| compound | space group | case | theory | result |
|---|---|---|---|---|
| ordered Ga0.5Al0.5P | P-4m2 | mobile holes (h⁺) | r2SCAN + SOC | maximum power factor per unit relaxation time (PF/τ) at 300 K 18 ×10¹⁰ W/(m K² s); maximum power factor per unit relaxation time (PF/τ) at 600 K 51 ×10¹⁰ W/(m K² s); maximum power factor per unit relaxation time (PF/τ) at 900 K 90 ×10¹⁰ W/(m K² s) |
| SnZn3Ag4Sr2 | P-4m2 | - | r²SCAN | Sr 4d partial density of states at the Fermi level per eV per Sr atom 0.68; Ag 4d partial density of states at the Fermi level per eV per Ag atom 0.042; Zn 3d partial density of states at the Fermi level per eV per Zn atom 0.006; Sn 5s partial density of states at the Fermi level per eV per Sn atom 0.032; Sn 5p partial density of states at the Fermi level per eV per Sn atom 0.57 |
| Pt3La4Te | P63/mmc | - | r²SCAN | g(EF) 0.19 per eV per atom |
| Mo2TiSSe5 | P3m1 | - | r2SCAN+rVV10 | volume per atom 20.5 Å^3/atom |